* tetragonal FeF3 (ferric fluoride) (P42/mnm): r2SCAN+U energy gain of the most stable altermagnetic configuration over the lowest non-altermagnetic one -4.2 meV per magnetic atom
* monoclinic Hg1 K2 Te2 (C2/m), (0 1 0) surface plane, 10.6 Å film: DFT-HSE06 calculated direct band gap 2.526 eV
* hexagonal Ge2 Pd3 Ru3 Si1 (P-6): r2SCAN+SOC (remark: doubtful: it includes the strain energy of another functional's geometry) ΔH_f -0.22 eV per atom
* hexagonal Sn1 Ti6 Zn1 (P-6m2): DFT-r2SCAN volume magnetization μ_0M 0.006 T, DOS spin polarization at E_F 4 %
* trigonal Cl6 Cs1 Nb1 Rb1 (P-31c): r2SCAN+rVV10 mean atoms-in-molecules (AIM) basin volume for Cs 38.4 Å3, mean atoms-in-molecules (AIM) basin volume for Rb 29.4 Å3, mean atoms-in-molecules (AIM) basin volume for Nb 12.1 Å3, mean atoms-in-molecules (AIM) basin volume for Cl 34.2 Å3
* cubic As1 Ba1 Ir1 (P213), 193Ir Mössbauer spectrum: r2SCAN+rVV10 Ir isomer shift relative to Ir metal 0.58 mm/s
* triclinic Ag2W2O7 (silver pyrotungstate) (P-1), Ag vacancy (V_Ag), site 2i at 0.22 0.83 0.54: r2SCAN with HSE06 band edges (remark: further charges may be stable) no. of unpaired electrons for defect charge 0 1, no. of unpaired electrons for defect charge -1 0.00
* monoclinic Bi5 Er8 Pb3 Te24 (Cm): r2SCAN+rVV10 ΔH_f -0.93 eV per atom
* Ni9CdIn2 (P-3m1): MACE-MPA-0 (machine-learned potential) G_VRH 68.09 GPa, Young's modulus (Voigt–Reuss–Hill average) 177.5 GPa, C11 259.7 GPa, C12 104.9 GPa, C13 87.40 GPa, C33 277.4 GPa
* orthorhombic Cd1 Li2 S4 Sn1 (Pmn21), Sn-on-Li antisite defect (Sn_Li): r2SCAN with HSE06 band edges free-to-bound emission linewidth at 300 K (electron capture in charge state +2) 0.46 eV
* orthorhombic Al11 Y3 (Immm): DFT-r2SCAN interband contribution to ε_2 at 0.5 eV 102, interband contribution to ε_2 at 0.75 eV 72, interband contribution to ε_2 at 1 eV 55, interband contribution to ε_2 at 1.25 eV 44, interband contribution to ε_2 at 1.5 eV 37, interband contribution to ε_2 at 2 eV 32
* trigonal Ca2 Cl9 Cs3 Sn1 (P-3m1): r2SCAN+rVV10 hole effective mass in the ab plane 4.5 mₑ, m*_h,∥c 42 mₑ
* orthorhombic Cu3Si (tricopper silicide) (Pmmn): DFT-r2SCAN interband contribution to ε_2 at 3 eV 18, interband contribution to ε_2 at 5 eV 7.3
* L10 TiHg (P4/mmm): DFT (LDA) bulk modulus K 138 GPa
* FeAs4 (C2/m): DFT-r2SCAN splitting of the top two valence bands 0.74 eV
* monoclinic Au1 Nb1 O8 P2 (C2/m): r2SCAN+SOC (remark: The undoped crystal's own electrons and holes change the coefficient by 10 μV/K or more up to 10¹⁹ per cm³ at 900 K, and the second set's often at heavier doping and lower temperature too. Those values hang on the gap, and on giving electrons and holes the same relaxation time. r2SCAN usually makes a gap too narrow. HSE06 gives these bands a gap of 2.25 eV; The holes are so heavy that they may hop rather than move in bands, which the calculation assumes) undoped thermopower at 900 K with ∇T along the direction of best electrical conduction -844 μV/K, 900 K undoped thermopower along the axis of second-highest σ -791 μV/K, thermoelectric power of the undoped crystal along its least conducting principal axis at 900 K 661 μV/K